Simulation summary

r2SCAN meta-GGA run on tetragonal La₂Ni₃IrSi₄ (space group P4mm, #99) finished: energy above hull = 33 meV/atom, cohesive energy = 5.59 eV/atom, states at Fermi level = 0.58 per eV per atom, unenhanced Sommerfeld coefficient = 13.6 mJ/(mol K²), density = 7.59 g/cm³, formation energy with spin-orbit coupling = -0.832 eV/atom
PBEsol+DMFT run on rhombohedral Hf₄Co₂Cu (space group R-3m, #166) finished: electronic heat capacity coefficient γ = 19.145 mJ/(mol K²)
r2SCAN meta-GGA run on monoclinic SrPdSi (space group P2₁/c, #14) finished: energy above hull = 32 meV/atom, cohesive energy = 4.30 eV/atom, states at Fermi level = 0.26 per eV per atom, unenhanced Sommerfeld coefficient = 1.86 mJ/(mol K²), density = 5.34 g/cm³
r²SCAN+rVV10 run on germanium tantalum oxide glass (Ta/(Ge+Ta) = 0.45) (remark: a learned potential made the glass) finished: vibrational entropy at 300 K = 2.35 k_B per atom, zero-point energy = 76.0 meV/atom
r2SCAN meta-GGA run on orthorhombic Y₂Cu₂In (space group Cmmm, #65) finished: energy above hull = 0.0 meV/atom, cohesive energy = 4.12 eV/atom, states at Fermi level = 0.68 per eV per atom, unenhanced Sommerfeld coefficient = 8.05 mJ/(mol K²), density = 6.52 g/cm³
r2SCAN meta-GGA run on hexagonal La₃NiAl₃Sn₂ (space group P-62m, #189) finished: energy above hull = 122 meV/atom, cohesive energy = 4.39 eV/atom, states at Fermi level = 0.61 per eV per atom, unenhanced Sommerfeld coefficient = 12.87 mJ/(mol K²), density = 5.95 g/cm³, formation energy with spin-orbit coupling = -0.645 eV/atom
r2SCAN meta-GGA run on Y5Si3 (space group I4/mcm) finished: energy above hull = 62 meV/atom, cohesive energy = 5.05 eV/atom, states at Fermi level = 0.93 per eV per atom, unenhanced Sommerfeld coefficient = 17.60 mJ/(mol K²), density = 4.52 g/cm³; vs measured: Y5Si3 (D8_8, P63/mcm): density = 4.5 g/cm³; Y5Si3 (P63/mcm): Sommerfeld coefficient = 22.16 mJ/(mol K²) (low-temperature specific heat)
r2SCAN meta-GGA run on rhombohedral Ca₆MgNi (space group R-3m, #166) finished: energy above hull = 106 meV/atom, cohesive energy = 2.31 eV/atom, states at Fermi level = 0.64 per eV per atom, unenhanced Sommerfeld coefficient = 12.08 mJ/(mol K²), density = 1.83 g/cm³
r²SCAN+rVV10 run on amorphous Si63Sr21K16 oxide (remark: a learned potential made the glass) finished: vibrational entropy at 300 K = 2.25 k_B per atom, zero-point energy = 87.9 meV/atom
r2SCAN meta-GGA run on rhombohedral MgIr₄Ga₃ (space group R-3m, #166) finished: energy above hull = 0.0 meV/atom, cohesive energy = 5.37 eV/atom, states at Fermi level = 0.14 per eV per atom, unenhanced Sommerfeld coefficient = 2.64 mJ/(mol K²), density = 14.95 g/cm³, formation energy with spin-orbit coupling = -0.504 eV/atom
PBEsol+DMFT run on cubic LaFe₂ (space group Fd-3m, #227) finished: electronic heat capacity coefficient γ = 59.07 mJ/(mol K²)
r2SCAN meta-GGA run on monoclinic MgPd₃Sb (space group P2/m, #10) finished: energy above hull = 87 meV/atom, cohesive energy = 3.82 eV/atom, states at Fermi level = 0.34 per eV per atom, unenhanced Sommerfeld coefficient = 4.00 mJ/(mol K²), density = 8.51 g/cm³, formation energy with spin-orbit coupling = -0.504 eV/atom
PBEsol+DMFT run on hexagonal ZrTiBSe (space group P-6m2, #187) finished: electronic heat capacity coefficient γ = 5.580 mJ/(mol K²)
r²SCAN+rVV10 run on orthorhombic BaCuCrTe₃ (space group Cmcm, #63) finished: energy above hull = 58 meV/atom, cohesive energy = 3.81 eV/atom, states at Fermi level = 0.18 per eV per atom, unenhanced Sommerfeld coefficient = 2.52 mJ/(mol K²), density = 6.44 g/cm³, formation energy with spin-orbit coupling = -0.870 eV/atom
PBEsol+DMFT run on monoclinic Co₂AlNi₂ (space group C2/m, #12) finished: electronic heat capacity coefficient γ = 57.10 mJ/(mol K²)
PBEsol+DMFT run on Ti6In2N, (111) film, about 10 Å thick (on the ordered crystal's own axes), with Fe for the outermost In finished: electronic heat capacity coefficient γ = 44.946 mJ/(mol K²)
r2SCAN meta-GGA run on monoclinic Ce₅B₂N₆ (space group C2/m, #12) finished: energy above hull = 0.0 meV/atom, cohesive energy = 6.29 eV/atom, states at Fermi level = 0.71 per eV per atom, unenhanced Sommerfeld coefficient = 21.8 mJ/(mol K²), density = 7.27 g/cm³
r2SCAN meta-GGA run on tetragonal Zr₃Pt₅ (space group P4/mmm, #123) finished: energy above hull = 36 meV/atom, cohesive energy = 6.82 eV/atom, states at Fermi level = 0.38 per eV per atom, unenhanced Sommerfeld coefficient = 7.12 mJ/(mol K²), density = 14.58 g/cm³, formation energy with spin-orbit coupling = -1.102 eV/atom
r2SCAN meta-GGA run on orthorhombic HoPtAl (space group Pnma, #62) (remark: 4f levels left out) finished: energy above hull = 0.0 meV/atom, states at Fermi level = 0.42 per eV per atom, unenhanced Sommerfeld coefficient = 3.00 mJ/(mol K²), density = 11.12 g/cm³, formation energy with spin-orbit coupling = -1.261 eV/atom
r2SCAN meta-GGA run on B20 CoSi (space group P213) finished: isochoric heat capacity (50 K) = 3.0 J/(mol K), isochoric heat capacity (100 K) = 16.0 J/(mol K), isochoric heat capacity (200 K) = 34.8 J/(mol K), isochoric heat capacity (298 K) = 42.0 J/(mol K), isochoric heat capacity (600 K) = 47.8 J/(mol K), isochoric heat capacity (1000 K) = 49.0 J/(mol K); vs measured: heat capacity = 10.6 cal/(mol K) (293 K)
r2SCAN meta-GGA run on tetragonal LaNiPdSbAs (space group P4/nmm, #129) finished: energy above hull = 50 meV/atom, cohesive energy = 4.51 eV/atom, states at Fermi level = 0.39 per eV per atom, unenhanced Sommerfeld coefficient = 4.60 mJ/(mol K²), density = 8.40 g/cm³, formation energy with spin-orbit coupling = -0.890 eV/atom
r2SCAN meta-GGA run on orthorhombic Mg₃Rh₂Pt (space group Cmmm, #65) finished: energy above hull = 11 meV/atom, cohesive energy = 4.25 eV/atom, states at Fermi level = 0.38 per eV per atom, unenhanced Sommerfeld coefficient = 5.34 mJ/(mol K²), density = 8.79 g/cm³, formation energy with spin-orbit coupling = -0.621 eV/atom
r²SCAN+U+rVV10 run on Rb2CuBr3Cl (space group Immm) finished: energy above hull = 31 meV/atom, states at Fermi level = 0.14 per eV per atom, unenhanced Sommerfeld coefficient = 2.38 mJ/(mol K²), density = 4.02 g/cm³
r2SCAN meta-GGA run on Y5Sn3C (space group P63/mcm) finished: energy above hull = 17 meV/atom, cohesive energy = 5.04 eV/atom, states at Fermi level = 0.66 per eV per atom, unenhanced Sommerfeld coefficient = 13.95 mJ/(mol K²), density = 5.91 g/cm³, formation energy with spin-orbit coupling = -0.824 eV/atom
r2SCAN meta-GGA run on monoclinic Sr₂AlS₈O₂₈ (space group P2₁/c, #14) finished: energy above hull = 12 meV/atom, cohesive energy = 4.56 eV/atom, states at Fermi level = 0.22 per eV per atom, unenhanced Sommerfeld coefficient = 19.9 mJ/(mol K²), density = 2.68 g/cm³
PBEsol+DMFT run on GeNbSi2C3Sn (space group Cm) finished: electronic heat capacity coefficient γ = 14.120 mJ/(mol K²)
r²SCAN+rVV10 run on Rb3InPu3S8 (space group R-3m) finished: energy above hull = 34 meV/atom, cohesive energy = 4.42 eV/atom, states at Fermi level = 0.55 per eV per atom, unenhanced Sommerfeld coefficient = 19.5 mJ/(mol K²), density = 5.20 g/cm³, formation energy with spin-orbit coupling = -1.691 eV/atom
r2SCAN meta-GGA run on Co3InN (space group Pm-3m) finished: isochoric heat capacity (50 K) = 19.5 J/(mol K), isochoric heat capacity (100 K) = 59.0 J/(mol K), isochoric heat capacity (200 K) = 93.5 J/(mol K), isochoric heat capacity (298 K) = 107.0 J/(mol K), isochoric heat capacity (600 K) = 119.5 J/(mol K), isochoric heat capacity (1000 K) = 123.0 J/(mol K)
PBEsol+DMFT at 600 K with a fixed double counting run on tetragonal Hf₄MoC₄ (space group I4/m, #87) finished: magnetic ions' share of the states at the poorer edge of the gap by DMFT, taken as 0 if there is no gap or a wide band sets it = 0.00 %, electronic heat capacity coefficient by DMFT = 9.36 mJ/(mol K²)
r2SCAN meta-GGA run on tetragonal MgZnGaAl₂ (space group I4mm, #107) finished: energy above hull = 36 meV/atom, cohesive energy = 2.70 eV/atom, states at Fermi level = 0.21 per eV per atom, unenhanced Sommerfeld coefficient = 2.50 mJ/(mol K²), density = 3.94 g/cm³
r2SCAN meta-GGA run on orthorhombic Y₂SnSi (space group Amm2, #38) finished: energy above hull = 60 meV/atom, cohesive energy = 4.86 eV/atom, states at Fermi level = 0.46 per eV per atom, unenhanced Sommerfeld coefficient = 4.32 mJ/(mol K²), density = 5.46 g/cm³, formation energy with spin-orbit coupling = -0.818 eV/atom
r2SCAN meta-GGA run on La4NiIr (space group C2/m) finished: energy above hull = 35 meV/atom, cohesive energy = 5.00 eV/atom, states at Fermi level = 0.89 per eV per atom, unenhanced Sommerfeld coefficient = 12.60 mJ/(mol K²), density = 6.93 g/cm³, formation energy with spin-orbit coupling = -0.405 eV/atom